r2SCAN with HSE06 band edges run on defect spinel Zn2Ti3O8, Zn self-interstitial (remark: further charges may be stable) finished: zero phonon line (hole capture at charge +1) = 3.73 eV, relaxation energy (hole capture at charge +1) = 0.72 eV, mean phonon energy (hole capture at charge +1) = 74 meV, lower bound on the Huang Rhys factor (hole capture at charge +1) = 9.7, classical barrier to nonradiative capture (hole capture at charge +1) = 3.14 eV, emission peak if radiative (hole capture at charge +1) = 3.01 eV
r2SCAN with HSE06 band edges run on kesterite Cu2ZnGeS4, Ge-site Sb finished: zero phonon line (electron capture at charge +1) = 1.05 eV, relaxation energy (electron capture at charge +1) = 0.27 eV, mean phonon energy (electron capture at charge +1) = 39 meV, lower bound on the Huang Rhys factor (electron capture at charge +1) = 6.9, classical barrier to nonradiative capture (electron capture at charge +1) = 0.57 eV, emission peak if radiative (electron capture at charge +1) = 0.78 eV
r2SCAN+rVV10 with HSE06 band edges run on WO2Cl2 (No. 26), H in an interstitial position (remark: further charges may be stable) finished: zero phonon line (hole capture at charge 0) = 2.21 eV, relaxation energy (hole capture at charge 0) = 0.37 eV, mean phonon energy (hole capture at charge 0) = 80 meV, lower bound on the Huang Rhys factor (hole capture at charge 0) = 4.6, classical barrier to nonradiative capture (hole capture at charge 0) = 2.31 eV, emission peak if radiative (hole capture at charge 0) = 1.84 eV
r2SCAN with HSE06 band edges run on RbSn2(PO4)3 (No. 148), O-site Cl, site 18f at 0.09 0.86 0.7 finished: zero phonon line (hole capture at charge -1) = 4.40 eV, relaxation energy (hole capture at charge -1) = 1.55 eV, mean phonon energy (hole capture at charge -1) = 63 meV, classical barrier to nonradiative capture (hole capture at charge -1) = 1.31 eV, emission peak if radiative (hole capture at charge -1) = 2.85 eV, emission width at 300 K (hole capture at charge -1) = 0.80 eV
r2SCAN+rVV10 with HSE06 band edges run on Ga2TeS2 (I41md), Te on Ga's site (remark: further charges may be stable) finished: zero phonon line (electron capture at charge 0) = 1.65 eV, relaxation energy (electron capture at charge 0) = 0.50 eV, mean phonon energy (electron capture at charge 0) = 22 meV, lower bound on the Huang Rhys factor (electron capture at charge 0) = 22.4, classical barrier to nonradiative capture (electron capture at charge 0) = 0.66 eV, emission peak if radiative (electron capture at charge 0) = 1.15 eV
r2SCAN with HSE06 band edges run on titanite-type CaAlTaO5, Al-on-Ta antisite finished: zero phonon line (electron capture at charge -1) = 3.56 eV, relaxation energy (electron capture at charge -1) = 1.20 eV, mean phonon energy (electron capture at charge -1) = 71 meV, lower bound on the Huang Rhys factor (electron capture at charge -1) = 16.9, classical barrier to nonradiative capture (electron capture at charge -1) = 1.15 eV, emission peak if radiative (electron capture at charge -1) = 2.36 eV
r2SCAN with HSE06 band edges run on orthorhombic-I HfO2 (No. 61), O self-interstitial finished: zero phonon line (electron capture at charge 0) = 3.21 eV, relaxation energy (electron capture at charge 0) = 2.94 eV
r2SCAN with HSE06 band edges run on SrSnSi3O9 (No. 188), O-site F, site 12l at 0.09 0.4 0.11 finished: zero phonon line (hole capture at charge -1) = 4.29 eV, relaxation energy (hole capture at charge -1) = 2.62 eV, mean phonon energy (hole capture at charge -1) = 47 meV, classical barrier to nonradiative capture (hole capture at charge -1) = 0.27 eV, emission peak if radiative (hole capture at charge -1) = 1.67 eV, emission width at 300 K (hole capture at charge -1) = 0.97 eV
DFT-HSE06 run on GaAl7O12 (No. 148), Al-site Mg, site 18f at 0.0 0.5 0.15 (remark: further charges may be stable) finished: zero phonon line (electron capture at charge 0) = 6.70 eV, relaxation energy (electron capture at charge 0) = 1.42 eV, mean phonon energy (electron capture at charge 0) = 73 meV, lower bound on the Huang Rhys factor (electron capture at charge 0) = 19.3, classical barrier to nonradiative capture (electron capture at charge 0) = 4.92 eV, emission peak if radiative (electron capture at charge 0) = 5.28 eV
r2SCAN+rVV10 with HSE06 band edges run on orthorhombic Sb2Se3 (No. 62), Sb-site C, site 4c at 0.36 0.25 0.96 finished: zero phonon line (hole capture at charge -1) = 1.25 eV, relaxation energy (hole capture at charge -1) = 0.27 eV, mean phonon energy (hole capture at charge -1) = 30 meV, lower bound on the Huang Rhys factor (hole capture at charge -1) = 9.2, classical barrier to nonradiative capture (hole capture at charge -1) = 0.89 eV, emission peak if radiative (hole capture at charge -1) = 0.98 eV
r2SCAN+rVV10 with HSE06 band edges run on TeO2 (No. 15), O vacancy defect finished: zero phonon line (electron capture at charge +2) = 2.16 eV, relaxation energy (electron capture at charge +2) = 1.08 eV, mean phonon energy (electron capture at charge +2) = 27 meV, lower bound on the Huang Rhys factor (electron capture at charge +2) = 39.7, classical barrier to nonradiative capture (electron capture at charge +2) = 0.27 eV, emission peak if radiative (electron capture at charge +2) = 1.09 eV
r2SCAN with HSE06 band edges run on Hf3SnO8 (P2), Pm on Hf's site, site 1c at 0.5 0.5 0 finished: zero phonon line (electron capture at charge 0) = 4.48 eV, relaxation energy (electron capture at charge 0) = 1.19 eV, mean phonon energy (electron capture at charge 0) = 48 meV, lower bound on the Huang Rhys factor (electron capture at charge 0) = 24.6, classical barrier to nonradiative capture (electron capture at charge 0) = 2.29 eV, emission peak if radiative (electron capture at charge 0) = 3.30 eV
r2SCAN+rVV10 with HSE06 band edges run on orthorhombic GeS, S-site N finished: zero phonon line (electron capture at charge 0) = 1.42 eV, relaxation energy (electron capture at charge 0) = 0.21 eV, mean phonon energy (electron capture at charge 0) = 37 meV, lower bound on the Huang Rhys factor (electron capture at charge 0) = 5.7, classical barrier to nonradiative capture (electron capture at charge 0) = 1.77 eV, emission peak if radiative (electron capture at charge 0) = 1.22 eV
r2SCAN with HSE06 band edges run on MgAl2O4 (Cmcm), O vacancy, site 8f at 0 0.27 0.61 (remark: further charges may be stable) finished: zero phonon line (electron capture at charge +2) = 3.57 eV, relaxation energy (electron capture at charge +2) = 1.73 eV, mean phonon energy (electron capture at charge +2) = 72 meV, lower bound on the Huang Rhys factor (electron capture at charge +2) = 23.8, classical barrier to nonradiative capture (electron capture at charge +2) = 0.49 eV, emission peak if radiative (electron capture at charge +2) = 1.85 eV
r2SCAN+rVV10 with HSE06 band edges run on Na4HgP2 (No. 166), Hg self-interstitial finished: zero phonon line (electron capture at charge +2) = 1.23 eV, relaxation energy (electron capture at charge +2) = 0.61 eV, emission peak if radiative (electron capture at charge +2) = 0.62 eV, emission width at 300 K (electron capture at charge +2) = 0.42 eV
r2SCAN+rVV10 with HSE06 band edges run on BaSb2F12 (No. 2), F-site O, site 2i at 0.13 0.46 0.85 (remark: further charges may be stable) finished: zero phonon line (hole capture at charge -1) = 4.26 eV, relaxation energy (hole capture at charge -1) = 1.71 eV, mean phonon energy (hole capture at charge -1) = 43 meV, lower bound on the Huang Rhys factor (hole capture at charge -1) = 39.4, emission peak if radiative (hole capture at charge -1) = 2.55 eV
r2SCAN+rVV10 with HSE06 band edges run on Bi4SiSe7 (No. 164), Bi vacancy defect, site 2d at 1/3 2/3 0.15 (remark: further charges may be stable; By its imaginary polar vibration the perfect crystal would distort at 0 K, and these numbers are for the undistorted form) finished: zero phonon line (electron capture at charge +1) = 0.49 eV
r2SCAN with HSE06 band edges run on AgInW2O8 (P2/c), interstitial H finished: zero phonon line (hole capture at charge 0) = 2.80 eV, relaxation energy (hole capture at charge 0) = 0.71 eV, mean phonon energy (hole capture at charge 0) = 77 meV, lower bound on the Huang Rhys factor (hole capture at charge 0) = 9.3, classical barrier to nonradiative capture (hole capture at charge 0) = 1.53 eV, emission peak if radiative (hole capture at charge 0) = 2.09 eV
r2SCAN with HSE06 band edges run on ZnSnP14 (Pnma), P vacancy, site 8d at 0.14 0.05 0.12 (remark: further charges may be stable) finished: zero phonon line (electron capture at charge 0) = 1.25 eV, relaxation energy (electron capture at charge 0) = 1.05 eV
r2SCAN with HSE06 band edges run on Tb3CuSnS7 (No. 173), Cu-on-Tb antisite finished: zero phonon line (hole capture at charge -2) = 1.28 eV
r2SCAN with HSE06 band edges run on Ba4Zr3O10 (No. 139), O self-interstitial (remark: further charges may be stable) finished: zero phonon line (electron capture at charge -1) = 2.64 eV, relaxation energy (electron capture at charge -1) = 2.29 eV
r2SCAN with HSE06 band edges run on Hg2(AsO4)F (No. 15), O self-interstitial finished: zero phonon line (electron capture at charge +1) = 1.24 eV, relaxation energy (electron capture at charge +1) = 1.33 eV
r2SCAN with HSE06 band edges run on BaSi6ON8 (No. 44), N-site C, site 4d at 0 0.31 0.81 (remark: further charges may be stable) finished: zero phonon line (electron capture at charge 0) = 3.81 eV, relaxation energy (electron capture at charge 0) = 0.92 eV, mean phonon energy (electron capture at charge 0) = 86 meV, lower bound on the Huang Rhys factor (electron capture at charge 0) = 10.7, classical barrier to nonradiative capture (electron capture at charge 0) = 2.26 eV, emission peak if radiative (electron capture at charge 0) = 2.89 eV
r2SCAN with HSE06 band edges run on Ga7AlO12 (P-1), Al vacancy finished: zero phonon line (electron capture at charge -2) = 1.76 eV, relaxation energy (electron capture at charge -2) = 1.07 eV, mean phonon energy (electron capture at charge -2) = 59 meV, lower bound on the Huang Rhys factor (electron capture at charge -2) = 18.3, classical barrier to nonradiative capture (electron capture at charge -2) = 0.11 eV, emission peak if radiative (electron capture at charge -2) = 0.69 eV
DD-RSH-CAM run on MoO3-II, O vacancy defect, site 2e at 0.6 0.25 0.18 (remark: further charges may be stable) finished: zero phonon line (hole capture at charge +1) = 2.74 eV, relaxation energy (hole capture at charge +1) = 0.74 eV, mean phonon energy (hole capture at charge +1) = 98 meV, lower bound on the Huang Rhys factor (hole capture at charge +1) = 7.6, classical barrier to nonradiative capture (hole capture at charge +1) = 1.34 eV, emission peak if radiative (hole capture at charge +1) = 2.00 eV
r2SCAN with HSE06 band edges run on MgAl2TiO6 (No. 146), Al-on-Ti antisite finished: zero phonon line (electron capture at charge 0) = 3.83 eV, relaxation energy (electron capture at charge 0) = 1.37 eV, mean phonon energy (electron capture at charge 0) = 69 meV, lower bound on the Huang Rhys factor (electron capture at charge 0) = 19.9, classical barrier to nonradiative capture (electron capture at charge 0) = 1.11 eV, emission peak if radiative (electron capture at charge 0) = 2.47 eV
r2SCAN with HSE06 band edges run on scheelite SrWO4 (I41/a), Cl on O's site finished: zero phonon line (hole capture at charge 0) = 3.97 eV, relaxation energy (hole capture at charge 0) = 0.79 eV, mean phonon energy (hole capture at charge 0) = 84 meV, lower bound on the Huang Rhys factor (hole capture at charge 0) = 9.4, classical barrier to nonradiative capture (hole capture at charge 0) = 3.21 eV, emission peak if radiative (hole capture at charge 0) = 3.18 eV
r2SCAN with HSE06 band edges run on triclinic La2W2O9, W-site vanadium, site 2i at 0.34 0.35 0.8 finished: zero phonon line (electron capture at charge 0) = 3.10 eV, relaxation energy (electron capture at charge 0) = 1.37 eV, mean phonon energy (electron capture at charge 0) = 57 meV, lower bound on the Huang Rhys factor (electron capture at charge 0) = 23.9, classical barrier to nonradiative capture (electron capture at charge 0) = 0.55 eV, emission peak if radiative (electron capture at charge 0) = 1.73 eV
r2SCAN with HSE06 band edges run on pyrochlore Y2Ge2O7, Ge vacancy defect finished: zero phonon line (electron capture at charge -3) = 2.52 eV, relaxation energy (electron capture at charge -3) = 1.17 eV, mean phonon energy (electron capture at charge -3) = 56 meV, lower bound on the Huang Rhys factor (electron capture at charge -3) = 20.7, classical barrier to nonradiative capture (electron capture at charge -3) = 0.39 eV, emission peak if radiative (electron capture at charge -3) = 1.35 eV
r2SCAN with HSE06 band edges run on CaSi2O5 (P-1), interstitial Ca (remark: further charges may be stable) finished: zero phonon line (hole capture at charge +1) = 4.81 eV, relaxation energy (hole capture at charge +1) = 1.83 eV, mean phonon energy (hole capture at charge +1) = 79 meV, lower bound on the Huang Rhys factor (hole capture at charge +1) = 23.2, classical barrier to nonradiative capture (hole capture at charge +1) = 1.21 eV, emission peak if radiative (hole capture at charge +1) = 2.98 eV
r2SCAN with HSE06 band edges run on alpha-Bi2Ti4O11, Bi vacancy defect finished: zero phonon line (electron capture at charge +1) = 1.87 eV, classical barrier to nonradiative capture (electron capture at charge +1) = 0.06 eV
r2SCAN with HSE06 band edges run on LaB3O6 (No. 15), La-site Mg (remark: further charges may be stable) finished: zero phonon line (electron capture at charge 0) = 5.70 eV, relaxation energy (electron capture at charge 0) = 1.38 eV, mean phonon energy (electron capture at charge 0) = 95 meV, classical barrier to nonradiative capture (electron capture at charge 0) = 3.37 eV, emission peak if radiative (electron capture at charge 0) = 4.32 eV, emission width at 300 K (electron capture at charge 0) = 0.87 eV